DFT results

melt-quenched amorphous SiB (atomic ratio Si:B = 64:36, ρ = 2.424 g/cm³)
functional: r2SCAN+rVV10
remark: a learned potential made the glass
harmonic cV at 100 K: 0.283 kJ/(kg K)
harmonic cV at 150 K: 0.468 kJ/(kg K)
harmonic cV at 200 K: 0.617 kJ/(kg K)
harmonic cV at 250 K: 0.731 kJ/(kg K)
harmonic cV at 300 K: 0.816 kJ/(kg K)
harmonic cV at 400 K: 0.927 kJ/(kg K)

Rb2CuTaSe4 (space group Fddd), Cu vacancy, in the growth that favours it most
functional: r2SCAN+rVV10 with HSE06 band edges
remark: further charges may be stable
energy of formation for net charge +1 with the electron chemical potential at the VBM: 0.97 eV
energy of formation for net charge 0 with the electron chemical potential at the VBM: 0.91 eV
energy of formation for net charge -1 with the electron chemical potential at the VBM: 1.55 eV

ScZn2SbO6 (space group R3), uniaxial strain ε = +3.6% along [0001]
functional: hybrid DFT (HSE06)
computed minimum direct band gap: 4.351 eV

Ni2B (space group I4/mcm)
functional: HSE03
mean density of states in a window of roughly ±0.4 eV centred on EF: 0.420 states/eV per atom